Nb2Cr4Ge3C3 (C2/c, no. 15) / r2SCAN / electric field gradient V_zz at Nb: -2.78 ×10²¹ V/m² / EFG asymmetry parameter η at the Nb site: 0.07 / Nb quadrupolar coupling constant C_Q (absolute value): 21.5 MHz / position of the highest-frequency peak in the niobium NQR spectrum: 3.58 MHz
Lu2(CN2)3 (R-3c, no. 167) / r2SCAN / electron polaron coupling constant α: 3.56 / polaronic binding energy of a conduction electron: 223 meV / ⟨ħω_LO⟩: 60 meV
Gd2TeI2 (R-3m, no. 166) / r2SCAN+rVV10 / heat of formation: -1.53 eV/atom
Tl2PbTcCl8 (P-1) / r2SCAN+rVV10 / absolute local spin moment on Tc including SOC: 1.96 μ_B